Simulation summary

tetradymite-type Sb2SeTe2 [No. 166] by PET-MAD-S 1.6+D3(BJ) (machine-learned potential) → unit-cell volume (hexagonal axes) 466.3 Å³, number of atoms in the cell 15
orthorhombic AuGeSe [No. 29] by r2SCAN → unit cell volume 253.3 Å³, number of atoms in the cell 12
PbBiSbTe4 [I-4m2] by PET-OMat-S (machine-learned potential) → unit cell volume 510.8 Å³, number of formula units Z 2, volume per atom 36.48 Å³
rhombohedral Zn2SnGeO6 [No. 146] by PBE → unit-cell volume (hexagonal axes) 331.9 Å³, number of formula units Z 3, volume per atom 11.06 Å³
monoclinic hafnium dioxide [No. 14] by PET-OMat-S (machine-learned potential) → volume of the conventional unit cell (12 atoms) 140.1 Å³
SrHCl [P4/nmm] by PET-OMAD-S (machine-learned potential) → cell volume V (6 atoms) 112.6 Å³
Ga4SnSb2Se [I-42m] by PBEsol → unit cell volume 441.5 Å³, number of atoms in the cell 16
tetragonal AgMo [No. 129] by AM05 → conventional cell volume (4 atoms) 64.63 Å³, volume per atom 16.16 Å³
monoclinic YScAlInN4 [No. 8] by PBE → unit-cell volume (Z = 2) 196.8 Å³, volume per atom 12.30 Å³
triclinic PbSe4 [No. 1] by r2SCAN+rVV10 → conventional cell volume (10 atoms) 285.9 Å³
tetragonal CdHgSe2 [No. 115] by Stillinger-Weber (force field) → volume of the conventional unit cell 111.7 Å³, number of formula units Z 1
NbTiN [P4/nmm] by BEEF-vdW → unit cell volume 78.81 Å³, number of atoms in the cell 6
trigonal GaAl5P5N [No. 156] by r2SCAN → conventional cell volume 224.9 Å³, number of formula units Z 1
tetragonal Hf2WNi [No. 123] by PBEsol → cell volume V 67.09 Å³, number of formula units Z 1, volume per atom 16.77 Å³
orthorhombic FeCoSi [No. 62] by MACE-MPA-0 (machine-learned potential) → volume of the unit cell (Z = 4) 132.4 Å³, volume per atom 11.03 Å³
BaTiAs2O8 [P-3] by HSE06 → volume of the conventional unit cell 176.4 Å³, number of atoms in the cell 12, volume per atom 14.70 Å³